Task: estimate the DFT-r2SCAN result for CsU$_2$O$_6$Cl [Cmmm].
Answer: cell volume (Z = 2) 446.4 Å³

Q: What does rSCAN give for TiTaMo$_6$ [P4/mmm]?
A: The cell volume (Z = 1) is 126.8 Å³.

Task: estimate the DFT-r2SCAN result for Mo$_4$Cr [I4/m].
Answer: cell volume (Z = 2) 150.1 Å³

Task: estimate the rVV10 result for As$_4$Se$_3$ [R$\bar{3}$m].
Answer: cell volume (hexagonal axes, Z = 6) 1007 Å³